First-principles data

With DFT (r2SCAN), we obtain for NaAg3ZrSe4 (P-43m, No. 215) a cell volume V of 251.8 Å³ and a number of formula units Z of 1.

With DFT (r2SCAN), we obtain for cerium monosilicide (CeSi) (Pnma, No. 62) a cell volume V of 195.6 Å³, a number of formula units Z of 4 and a volume per atom of 24.45 Å³.

Calculations on Cu2GaAlSe4 (I-4, No. 82) with r²SCAN+rVV10 yield a cell volume V of 343.0 Å³, a number of formula units Z of 2 and a volume per atom of 21.44 Å³.

Calculations on ScIn4N5 (I-4m2, No. 119) with r²SCAN+rVV10 yield a cell volume V of 304.8 Å³ and a number of formula units Z of 2.

With DFT (LDA), we obtain for CoPtSi4 (R-3m, No. 166) a cell volume V (hexagonal axes, Z = 3) of 250.5 Å³ and a volume per atom of 13.91 Å³.

With r²SCAN+rVV10, we obtain for In2SiS3 (P-1) a cell volume V (12 atoms) of 301.0 Å³.

With rMS-RPBEl, we obtain for CaLaAu4 (Imm2, No. 44) a cell volume V of 278.7 Å³ and a number of formula units Z of 2.

Calculations on ferroelectric LiNbO3 (R3c) with SevenNet-l3i5 (machine-learned potential) yield a cell volume V (hexagonal axes, Z = 6) of 333.6 Å³.